Calculated properties

We ran DFT (PBEsol) on intermetallic Pt<sub>3</sub>Al (space group Pm-3m) and found that its unit-cell volume (4 atoms) is 58.14 Å³.
We ran optB88-vdW on intermetallic RhNi<sub>2</sub>Mg<sub>3</sub> (space group P4/mmm) and found that its conventional cell volume (Z = 1) is 86.45 Å³.
When rock-salt GaN (space group Fm-3m) is calculated with GFN1-xTB (tight binding), the volume of the unit cell (8 atoms) is 88.26 Å³.
When Fe4Pd5 (space group I4/mmm) is calculated with HISS (remark: doubtful: it relaxed to a cell whose proportions differ from the given one's by over 8%), the conventional cell volume is 268.6 Å³, the number of formula units Z is 2 and the volume per atom is 14.92 Å³.
When LiPt7 (space group Fm-3m) is calculated with DFT (PBE), the cell volume V (Z = 4) is 484.6 Å³.
When TlCu3O2 (space group C2/m) is calculated with r2SCAN+U, the volume of the unit cell is 772.3 Å³ and the number of atoms in the cell is 48.
When Cs2NiO2 (space group I4/mmm) is calculated with PET-OMat-S (machine-learned potential), the volume of the unit cell is 272.4 Å³ and the number of formula units Z is 2.
When NaPN<sub>2</sub> (space group Fd-3m) is calculated with MACE-MPA-0 (machine-learned potential), the volume of the unit cell is 414.0 Å³ and the number of atoms in the cell is 32.
We ran MACE-MPA-0 (machine-learned potential) on intermetallic Mg<sub>2</sub>AuAgZn<sub>2</sub> (space group P-6m2) and found that its conventional cell volume is 105.8 Å³ and its number of atoms in the cell is 6.
We ran DFT (r2SCAN) on intermetallic Nd<sub>4</sub>Mg<sub>3</sub>Co<sub>2</sub> (space group P2/m) and found that its unit cell volume (9 atoms) is 234.1 Å³.
We ran DFT (PBEsol) on PdPtIn2 (space group Fm-3m) and found that its unit cell volume (Z = 4) is 276.2 Å³.
When intermetallic TiIr<sub>2</sub> (space group Pnma) is calculated with r2SCAN+D3(BJ)-ATM, the unit cell volume is 173.4 Å³ and the number of atoms in the cell is 12.
We ran DFT (r2SCAN) on lanthanum rhenium boride (LaRe<sub>2</sub>B<sub>2</sub>) (space group I4/mmm) and found that its unit cell volume (Z = 2) is 171.9 Å³.
We ran DFT (PBE) on samarium nickel selenide (Sm<sub>2</sub>NiSe<sub>4</sub>) (space group Fd-3m) and found that its conventional cell volume is 1542 Å³ and its number of formula units Z is 8.
When baddeleyite-type TiO<sub>2</sub> is calculated with PET-MAD-S 1.6 (machine-learned potential), the unit cell volume is 118.1 Å³, the number of atoms in the cell is 12 and the volume per atom is 9.840 Å³.
We ran SevenNet-l3i5+D3(BJ) (machine-learned potential) on cadmium zinc telluride (CdZn<sub>4</sub>Te<sub>5</sub>) (space group R3m) and found that its cell volume V (hexagonal axes) is 884.9 Å³ and its number of formula units Z is 3.
When intermetallic Mg<sub>4</sub>GaSn<sub>5</sub> (space group P4/mmm) is calculated with DFT (r2SCAN), the unit cell volume (10 atoms) is 234.2 Å³.
We ran DFT (PBE) on ScSbSeTe<sub>2</sub> (space group Imm2) and found that its unit cell volume is 587.6 Å³ and its number of atoms in the cell is 20.
When Cu<sub>2</sub>Ge<sub>2</sub>SSe<sub>3</sub> (space group Cmmm) is calculated with DFT (r2SCAN), the cell volume V is 293.8 Å³ and the number of formula units Z is 2.
When barium nickel hafnium oxide (Ba<sub>24</sub>NiHf<sub>5</sub>O<sub>36</sub>) (space group P-3) is calculated with DFT (r2SCAN), the conventional cell volume (66 atoms) is 1193 Å³.
We ran BEEF-vdW on indium gallium telluride (InGaTe<sub>3</sub>) (space group Cmc2<sub>1</sub>) and found that its unit cell volume is 706.7 Å³ and its number of atoms in the cell is 20.
We ran DFT (r2SCAN) on WO3 (space group P-421m) and found that its unit cell volume is 224.3 Å³, its number of atoms in the cell is 16 and its volume per atom is 14.02 Å³.
We ran DFT (PBE) on BaSrZrSnO<sub>6</sub> (space group F-43m) and found that its cell volume (Z = 4) is 577.7 Å³.
We ran DFT (PBEsol) on gold indium tin antimonide (Au<sub>4</sub>InSnSb<sub>2</sub>) (space group Fmmm) and found that its volume of the conventional unit cell is 720.1 Å³ and its number of formula units Z is 4.
When Ca<sub>6</sub>Bi<sub>3</sub>Br<sub>2</sub>Cl (space group P31m) is calculated with DFT (r2SCAN), the conventional cell volume (12 atoms) is 440.9 Å³.
When intermetallic TaNi<sub>3</sub> (space group P2<sub>1</sub>/m) is calculated with LAK, the unit cell volume is 200.8 Å³, the number of atoms in the cell is 16 and the volume per atom is 12.55 Å³.
We ran DFT (PBEsol) on intermetallic HfAg<sub>5</sub>Sn<sub>2</sub> (space group Pmm2) and found that its volume of the unit cell (8 atoms) is 149.6 Å³.
When strontium tantalum fluoride (SrTaF<sub>7</sub>) (space group P2<sub>1</sub>/m) is calculated with r2SCAN0, the unit cell volume is 232.9 Å³, the number of formula units Z is 2 and the volume per atom is 12.94 Å³.
When tetragonal LaVO<sub>4</sub> (space group I4<sub>1</sub>/amd) is calculated with SevenNet-l3i5 (machine-learned potential), the cell volume is 374.7 Å³ and the number of formula units Z is 4.
We ran RPBE on intermetallic AgTl (space group P4/mmm) and found that its volume of the unit cell (Z = 1) is 50.51 Å³.
We ran hybrid DFT (HSE06) on lanthanum bismuth arsenide (La<sub>2</sub>BiAs) (space group P4/mmm) and found that its unit cell volume is 131.6 Å³ and its number of atoms in the cell is 4.
We ran DFT (PBEsol) on AsTe<sub>2</sub> (space group P-3m1) and found that its cell volume V (3 atoms) is 81.03 Å³ and its volume per atom is 27.01 Å³.